When Sr2(BN2)(N3) [R-3m] is calculated with r2SCAN+rVV10, the magnetic moment is 0.00 μB per formula unit.

When C2O13Si5 [No. 5] is calculated with r2SCAN+rVV10, the total magnetic moment is 0.00 μB per formula unit.

When As2NdPd2 [No. 139] is calculated with GGA-PBEsol (remark: other calculations of this phase find no net moment), the total magnetic moment is 3.41 μB per formula unit.

When GaGeSb [Pmma] is calculated with r2SCAN+rVV10, the total spin moment is 0.00 μB/formula unit.

We ran GAM on FeIr6Nb [No. 187] (remark: not the ground state) and found that its net moment is 3.53 μB/formula unit.

We ran r²SCAN on CaHf2O6Sr [No. 63] and found that its total magnetic moment is 0.00 μB per formula unit.

When F4MgSr [No. 36] is calculated with r²SCAN, the magnetic moment per formula unit is 0.00 μB.

When Ca2O8Pt3 [No. 166] is calculated with r²SCAN, the magnetic moment is 0.00 μB/formula unit.

When LiNi2FeO4 [Imma] is calculated with r2SCAN+U (remark: the magnetic order is undecided), the total magnetic moment per formula unit is 5.00 Bohr magnetons.

We ran LDA on Cu2Fe3Ir3 [No. 65] (remark: another spin order may be lower) and found that its magnetic moment per formula unit is 8.77 μB.

When CoO6PdSr [No. 162] is calculated with HSEsol (remark: another spin order may be lower), the net magnetic moment is 0.98 μB per formula unit.

When Ba3MoO6 [No. 148] is calculated with r²SCAN, the total magnetic moment is 0.00 μB/formula unit.

When Ga2HgSe2Si6 [No. 166] is calculated with HSEsol, the net moment per formula unit is 0.00 μB.

When RaS3Zr [No. 140] is calculated with r2SCAN+rVV10, the magnetic moment per formula unit is 0.00 μB.

We ran r²SCAN on Zr6CrAl2 [P-62m] and found that its total magnetic moment per formula unit is 0.00 μB.

When Lu4O5 [No. 1] is calculated with r²SCAN, the total magnetic moment is 0.00 μB per formula unit.

We ran HSE06 on MgMn3Se4 [No. 115] and found that its total magnetic moment is 0.00 μB per formula unit.

When CdSm2Y [No. 99] is calculated with PBEsol+SOC (remark: another spin order may be lower), the magnetic moment is 13.35 μB per formula unit.

When Ti2V3S4Se6 [P3m1] is calculated with TASK (remark: another spin order may be lower), the total magnetic moment per formula unit is 3.25 μB.

When CCoY [No. 131] is calculated with r²SCAN, the total magnetic moment is 0.00 μB per formula unit.

When C2Ca3Ni7 [No. 166] is calculated with r²SCAN, the total magnetic moment is 0.00 μB per formula unit.

We ran PBEsol+SOC on Co3Pt2 [No. 164] (remark: another spin order may be lower) and found that its net moment is 5.39 μB/formula unit.

We ran r2SCAN+rVV10 on AgCsI2 [No. 140] and found that its magnetic moment is 0.00 μB/formula unit.

When F2Sn [No. 63] is calculated with rev-vdW-DF2, the total spin moment is 0.00 μB per formula unit.